DFT results

L21 Fe2VSn was studied in r2SCAN meta-GGA, where its maximum spin moment within an atomic sphere equals 2.21 μ_B.